Calculations on a VN(100) contact to 1L arsenene with r²SCAN+rVV10 yield a unrelaxed work of separation of 0.605 J/m², a spacing of 2.865 Å, a work function of the contact of 3.768 eV and a change of vacuum level on adding the sheet of 0.223 eV.
With r2SCAN meta-GGA, we obtain for Ru3V (Pmm2, orthorhombic) a field gradient Vzz (V) of -1.30 ×10²¹ V/m², a field gradient's asymmetry (V) of 0.64, a quadrupole coupling size (V) of 1.64 MHz and a highest NQR line (V) of 0.336 MHz.